Simulation summary

Within r2SCAN, intermetallic ScZr2Ni2 (101) (P4/mbm) (d_slab = 10.4 Å) is found to have a work function of 3.49 eV. Within r²SCAN with HSE06 band edges, a K antisite on the Cd site in K3Cd2SbO6 (C2/m) (Δμ at the growth limit of lowest defect ΔHf) (remark: further charges may be stable) is found to have a formation energy with Fermi level at valence band top (charge -1) of 2.63 eV. Within r²SCAN+rVV10 with HSE06 band edges, CaO(100) with a Zr5Te4(110) overlayer (remark: this method failed a lab check: a barrier's change between two metals on one substrate) is found to have an electron barrier of 1.64 eV and a hole barrier of 3.67 eV. TmFe5P3 (Pnma) was studied in r2SCAN, where its electrons per atom (filled shells, Tm 5d) equals 2.5, its electrons per atom (filled shells, Fe 3d) equals 6.8, its band centre from the Fermi level (filled shells, Fe 3d) equals -3.03 eV, its electrons per atom (filled shells, P 3p) equals 3.9 and its band centre from the Fermi level (filled shells, P 3p) equals -5.22 eV.